DFT results

1. NaTa0.25Sb0.75O3/YGaO3 on SrTiO3(001): a dielectric-dependent hybrid + SOC valence band step from YGaO3 to NaTa0.25Sb0.75O3 -0.693 eV, calculated band gap Eg of NaTa0.25Sb0.75O3 4.321 eV, calculated band gap Eg of YGaO3 5.972 eV